First-principles data

When TiTaAl4 [Amm2] is calculated with MACE-MPA-0 (machine-learned potential), the unit cell volume is 190.1 Å³ and the number of atoms in the cell is 12.

We ran r2SCAN meta-GGA on Ca16Pt7 [Fm-3m] and found that its unit cell volume (92 atoms) is 2715 Å³ and its volume per atom is 29.51 Å³.

We ran PET-OMat-S (machine-learned potential) on TiNi2Al [Fm-3m] and found that its conventional cell volume (Z = 4) is 204.0 Å³.

We ran GGA-PBEsol on Ga3Al2Sb5 [Imm2] and found that its unit-cell volume is 577.6 Å³ and its number of formula units Z is 2.

We ran PET-OMat-S (machine-learned potential) on scheelite-type NaLaW2O8 [I-4] and found that its volume of the unit cell (24 atoms) is 345.5 Å³.

When CaC2 [P-1] is calculated with r2SCAN+rVV10, the volume of the unit cell (Z = 1) is 47.43 Å³.

We ran r2SCAN meta-GGA on BaAl2ThO6 [P4/mmm] and found that its cell volume V is 112.0 Å³ and its number of formula units Z is 1.

We ran GGA-PBE on zinc-blende Si0.5Ge0.5 [F-43m] and found that its unit cell volume (8 atoms) is 176.7 Å³.

We ran HSE06 hybrid DFT on BaSe2 [I4/mcm] and found that its unit cell volume (Z = 4) is 378.2 Å³.

When KBi(SO4)2 [R32] is calculated with HSE06 hybrid DFT, the unit cell volume (hexagonal axes, Z = 3) is 561.6 Å³.

We ran MS2 on Zr4CoNi3Si4 [Pm] and found that its unit cell volume is 175.7 Å³ and its number of atoms in the cell is 12.

We ran PET-OMAD-S+D3(BJ) (machine-learned potential) on AgAlSi2N4 [I-4] and found that its unit-cell volume (Z = 2) is 165.5 Å³ and its volume per atom is 10.34 Å³.

When CoO [Pm-3n] is calculated with r2SCAN+U, the unit-cell volume (Z = 6) is 175.6 Å³ and the volume per atom is 14.63 Å³.

When Ti2CSn MAX phase is calculated with PET-OMat-S (machine-learned potential), the unit cell volume (8 atoms) is 120.5 Å³.

We ran GGA-PBEsol on LaAlSe2 [P2_1/m] and found that its unit-cell volume is 187.4 Å³ and its number of formula units Z is 2.

We ran MACE-MPA-0 (machine-learned potential) on Fe6PtPd5 [P4/mmm] and found that its cell volume V (12 atoms) is 168.5 Å³.

We ran HISS on BeCd3S2Te2 [R3m] and found that its volume of the unit cell (hexagonal axes) is 637.9 Å³ and its number of formula units Z is 3.

We ran r2SCAN+U on Fe5F14 [C2] and found that its unit-cell volume (38 atoms) is 550.2 Å³.

When C14 TaCo2 [P63/mmc] is calculated with GGA-PBE, the volume of the conventional unit cell (12 atoms) is 151.5 Å³ and the volume per atom is 12.63 Å³.

When Ni4Ag [C2/m] is calculated with HSEsol, the volume of the unit cell (Z = 2) is 121.8 Å³ and the volume per atom is 12.18 Å³.

When Sc2C [P-3m1] is calculated with GGA-PBE, the unit-cell volume (Z = 1) is 54.04 Å³.

We ran r2SCAN+rVV10 on C16H18ClNO3 [P21] and found that its volume of the conventional unit cell (Z = 2) is 729.3 Å³.

When HfTa2O7 [P6_3/m] is calculated with r2SCAN+rVV10, the volume of the unit cell is 250.0 Å³ and the number of formula units Z is 2.

When Nd2SbO2 [I4/mmm] is calculated with r2SCAN meta-GGA, the conventional cell volume (Z = 2) is 218.8 Å³.